Calculated properties

Q: What does DFT (r2SCAN) give for Sr2Mo2O5 (space group Cmmm)?
A: The unit-cell volume is 236.3 Å³, the number of atoms in the cell is 18 and the volume per atom is 13.13 Å³.

Task: estimate the DFT (PBEsol) result for Zr4Mo4Si3Ge (space group Pm).
Answer: unit-cell volume (12 atoms) 199.7 Å³